DFT results

1. Ca3AgGa2 in Cmmm: DFT (r2SCAN) ρλ along the worst axis 13.8 ×10⁻¹⁶ Ω m²
2. Al₃Ga₈Sr₃ in Immm: DFT (r2SCAN) ρλ along the worst axis 25.7 ×10⁻¹⁶ Ω m²